Q: What does r2SCAN+rVV10 give for CaPbInCl5 (No. 15)?
A: The distance between the nearest calcium and chlorine atoms is 2.72 Å, the distance between the nearest lead and chlorine atoms is 2.72 Å and the distance between the nearest indium and chlorine atoms is 3.04 Å.

Q: What does r2SCAN with spin–orbit coupling give for n-type conduction in scheelite-type calcium selenate?
A: The (PF/τ)_max (300 K) is 3.0 ×10¹⁰ W/(m K² s), the (PF/τ)_max (600 K) is 8.2 ×10¹⁰ W/(m K² s) and the (PF/τ)_max (900 K) is 15 ×10¹⁰ W/(m K² s).

Q: What does r2SCAN+rVV10 give for Ba4GeSeBr2 (No. 10)?
A: The partial DOS of Ba 5d states at E_F per eV and Ba atom is 0.11, the partial DOS of Ge 4s states at E_F per eV and Ge atom is 0.00, the partial DOS of Ge 4p states at E_F per eV and Ge atom is 0.31, the partial DOS of Se 4p states at E_F per eV and Se atom is 0.001 and the partial DOS of Br 4p states at E_F per eV and Br atom is 0.004.

Task: estimate the r2SCAN+rVV10 with HSE06 band edges result for the Br_{S} defect in LaSbS2Br2 (No. 14) (site 4e at 0.16 0.07 0.81, in the growth that favours it most) (remark: further charges may be stable).
Answer: formation energy in the +1 charge state with the Fermi level at the valence band maximum -0.80 eV and formation energy in the 0 charge state with the Fermi level at the valence band maximum 1.25 eV